Ti5Te4 (I4/m, tetragonal); r2SCAN+rVV10; unit cell volume: 403.7 Å³; number of formula units Z: 2
Pd2NiIn (Fm-3m, cubic); PBEsol; unit cell volume: 235.4 Å³; number of atoms in the cell: 16; volume per atom: 14.71 Å³
Mo3As (Pm-3n, cubic); r2SCAN; unit cell volume (8 atoms): 120.2 Å³
ZrPdSi2 (R-3m, rhombohedral); MS2; unit cell volume (hexagonal axes): 193.0 Å³; number of formula units Z: 3